First-principles data

| compound | symmetry | system | functional | remark | result | experimental value |
|---|---|---|---|---|---|---|
| Mg₁₄CrVO₁₆ | P4/mmm | - | r²SCAN | - | MFA critical temperature Tc 216 K; Curie–Weiss temperature -165 K; energy span of the magnon dispersion 38 meV; fastest spin-wave speed 15 km/s | - |
| Y₂GeAs | Cmcm | - | r²SCAN | - | density of states N(E) averaged over approximately EF ± 0.2 eV 0.320 states/eV per atom | - |
| Rb(H₂SeO₃)(HSeO₃) | P2₁2₁2₁ | - | r²SCAN | has imaginary modes | frequency of the most unstable phonon mode -25 cm^-1; highest phonon frequency ω_max 2994 cm^-1; zone-center wavenumber νLO of the highest longitudinal mode 2994 cm^-1 | - |
| magnesium oxide (100) (Fm3̄m)/MgRh₂O₄(100) (Fd3̄m) | - | - | r2SCAN+rVV10 | - | interface separation energy 1.51 J m⁻²; shortest nearest-neighbor distance across the interface 2.01 Å; dipole potential step across the interface -0.804 eV | - |
| ordered LaSe₀.₂S₀.₈ | Immm | - | r2SCAN+rVV10 | - | average Bader charge of La 1.57 e; average Bader charge of Se -1.51 e; average Bader charge of S -1.58 e | - |
| Sr₂CaS₃ | P3̄m1 | at T = 300 K | r2SCAN+rVV10 | - | lattice thermal conductivity along the a axis within a single 100 nm grain 5.8 W/m-K; κL along b in a single 100 nm grain 5.8 W/m-K; grain-interior phonon thermal conductivity parallel to c at 100 nm grain size 4.0 W/m-K | - |
| ordered Cd₀.₆₂₅Hg₀.₃₇₅S₀.₈₇₅Te₀.₁₂₅ | Cm | - | Stillinger-Weber (force field) | - | volume per atom 26 Å3/atom | - |
| ordered BeTe₀.₆Se₀.₄ | I4̄m2 | at T = 300 K | r²SCAN | - | cubic force at classical thermal amplitudes (% of harmonic) 16; 4ph percentage of the scattering rate of heat-carrying modes 6; percentage contribution of tunneling to thermal conductivity 0.00 | - |
| Ta₈NiSi₃ | P422 | - | PBEsol | - | lowest q = 0 optical phonon frequency ν_opt (minus sign if imaginary) 104.6 cm^-1 | - |
| NiZn₂Al | P6₃/mmc | - | r²SCAN | - | Fermi-level density of states 0.23 per eV per atom | - |
| Na₃Mn₂ScSe₆ | C2/m | - | r²SCAN | - | principal component of the electric field gradient at the manganese site 0.10 ×10²¹ V/m²; asymmetry parameter of the electric field gradient at Mn 0.72; modulus of the manganese nuclear quadrupole coupling e²Qq/h 0.836 MHz; frequency of the uppermost Mn NQR line 0.232 MHz; principal component of the electric field gradient at the scandium site 0.33 ×10²¹ V/m²; asymmetry parameter of the electric field gradient at Sc 0.21 | - |
| YFeNi₄ | F4̄3m | - | PET-OMat-S (machine-learned potential) | without LO-TO splitting | highest optical phonon frequency at Γ 336 cm^-1 | - |
| Rb₂Pd₃Se₄ | Fddd | (001)-oriented surface, Rb-terminated, with 2 Se beneath, from the bulk band edges | r2SCAN+rVV10 | - | surface IP 3.8 eV | - |
| Pb₃SbBr₃ | P2₁/m | - | r2SCAN+rVV10 | - | volume per atom 35 Å3/atom | - |
| TlHHfF₆ | P1 | - | PBEsol | - | static εr 10 | - |
| Zr₄CN₃ | Pm3̄m | (100)-oriented surface, Zr₂N₂-terminated, with Zr₂CN beneath | r²SCAN | - | workfunction 2.1 eV | - |
| TiTaVIr | F-43m | - | r²SCAN | - | bulk modulus 215 GPa | - |
| amorphous Se₆₉Ge₂₆Si₅ | - | - | r2SCAN with HSE06's shift | a learned potential made the glass | n(1550 nm) 2.392 | - |
| Au2Ni3Sn2 | R-3m | - | MACE-MPA-0 (machine-learned potential) | - | bulk modulus 126 GPa | - |
| PbO (lead monoxide) | Fm3̄m | - | PBEsol | - | calculated bandgap energy 0.0 eV | PbO (phase not stated): band gap = 2.76 eV |
| Sr₂LaNbO₆ | P2₁/c | negative charge carriers (e⁻) | r2SCAN + spin-orbit coupling | - | thermoelectric power at room temperature and a carrier density of 1e+18 cm⁻³ -509 uV/K; thermoelectric power at room temperature and a carrier density of 1e+19 cm⁻³ -315 uV/K; thermoelectric power at room temperature and a carrier density of 1e+20 cm⁻³ -156 uV/K; thermoelectric power at room temperature and a carrier density of 1e+21 cm⁻³ -95 uV/K | - |
| zinc-blende Si₀.₅Ge₀.₅ | - | arsenic–phosphorus complex (AsSi–PGe), ordered mixed crystal | HSE06 | As_Si–P_Ge(+2) can rearrange into a lower defect; As_Si–P_Ge can rearrange into a lower defect | transition level ε(+/2+) measured from the VBM 0.33 eV; transition level ε(+/2+) measured down from the CBM 0.77 eV | - |
| YSc₂Hf₃N₆ | C2/m | +3% (010) biaxial strain | r²SCAN | - | calculated bandgap energy 0.0 eV | - |
| Y₆OsO₁₂ | R3̄ | - | r2SCAN shifted to the HSE06 gap | - | calculated absorption onset relative to the band gap 0.01 eV; optical absorption edge at 10 μm⁻¹ (direct transitions only) 1.62 eV; absorption coefficient at 589 nm from direct transitions 0.012 per μm; photovoltaic efficiency limit of a 0.5 μm film from direct optical transitions 17.6 % | - |
| TaVIr₂ | I4̄m2 | - | PET-OMat-S (machine-learned potential) | - | formation energy -0.5 eV per atom | - |
| Ba₄SbCl₅ | Immm | - | r2SCAN+D3(BJ)-ATM | - | calculated minimum direct band gap 1.556 eV | - |
| tantalum pentoxide (100) (C2/c)/CaMg₂Bi₂(0001) (P3̄m1) | - | - | r2SCAN+rVV10 | - | interface separation energy 0.78 J m⁻²; shortest nearest-neighbor distance across the interface 2.03 Å | - |
| KPrPdO3 | C2/m | at 300 K | r²SCAN | - | median MFP of heat-carrying phonons 37 nm; median vg of heat-carrying phonons 3.0 km/s; τ_median of heat-conducting phonons 11 ps | - |
| Mn4N3 | P4/mmm | - | r²SCAN | - | max. atomic moment 3.38 μB; magnetisation μ0M 0.09 T; Fermi-level spin polarization magnitude 26 %; energy of the lowest non-ferromagnetic order relative to the ferromagnetic state -211 meV per magnetic atom | - |
| La₂PdCu₃ | Fmmm | (113)-oriented surface | r²SCAN | - | surface energy γ 1.1 J m⁻² | - |
| Sr₃Fe₂O₅Cl₂ | I4/mmm | - | r2SCAN+U | - | occupation n_3d per Fe atom 5.7; occupied Fe 3d band center relative to the valence band maximum -5.45 eV; occupation n_2p per O atom 5.3; occupied O 2p band center relative to the valence band maximum -2.38 eV; occupation n_3p per Cl atom 5.7; occupied Cl 3p band center relative to the valence band maximum -3.13 eV | - |
| I-42d CdSnAs2(110) on F-43m ZnTe(110) | - | - | r2SCAN+rVV10 | not checked against measurements | valence band offset (film relative to the substrate) 0.05 eV; conduction band offset (film relative to the substrate) -1.53 eV | - |